Computed values

r2SCAN predicts that Ca6In2N (Fm-3m) has a rms Fermi velocity of 4.06 ×10⁵ m/s.